r2SCAN+U predicts that InNiF₆ in P1̄ has a cell volume V (8 atoms) of 98.80 Å³ and a volume per atom of 12.35 Å³.